Within r2SCAN shifted to the HSE06 gap, AgSb<sub>5</sub>O<sub>13</sub> (space group Cmcm) is found to have a theoretical absorption onset energy minus bandgap of 0.67 eV, an optical absorption edge at 10 μm⁻¹ (direct transitions only) of 4.41 eV, an α<sub>direct</sub> at λ = 589 nm of 0.00 per μm and an ideal solar conversion efficiency of a 0.5 micron thick PV cell without phonon-assisted absorption of 7.4 %.
NaInS<sub>2</sub> (10-14) (R-3m)/ZnSe (110) (F-43m) was studied in r2SCAN+rVV10 with HSE06 band edges, where its valence band step from ZnSe to NaInS<sub>2</sub> equals -1.15 eV and its conduction band step from ZnSe to NaInS<sub>2</sub> equals -0.69 eV.
Within r2SCAN, the (001) surface of Nb5Pd4Au6 (space group P42/n) is found to have a surface energy γ of 2.0 J/m².
Within r2SCAN, LaI<sub>2</sub>Cl (space group I4/m) is found to have an atomic volume of 39 Å³/atom.